Simulation summary

manganese mercury sulfide (Mn5Hg3S8) (space group P3m1, no. 156) by EV93 (remark: not the ground state) => net moment per formula unit 25.00 μB
LaMgBePN4 (space group P1) by hybrid DFT (HSE06) => net moment per formula unit 0.00 μB